DFT results

At the r2SCAN meta-GGA level, TmAg2Zn (Fm-3m) shows a mean atomic volume of 19 Å3/atom.
According to r2SCAN meta-GGA, Na2BaVO4F (I4/mcm) has a mean atomic volume of 14 Å3/atom.